Calculated properties

According to r²SCAN+U, melilite-type CuBa2Ge2O7 has a unit cell volume of 392.9 Å³ and a number of formula units Z of 2. At the r²SCAN level, Ge-I shows a unit cell volume (8 atoms) of 183.5 Å³. At the r²SCAN+rVV10 level, Tl2S in P-3m1 shows a unit cell volume of 90.00 Å³ and a number of atoms in the cell of 3. According to HISS, Nb3Mo3GaGe in R3 has a unit cell volume (hexagonal axes) of 378.0 Å³, a number of atoms in the cell of 24 and a volume per atom of 15.75 Å³.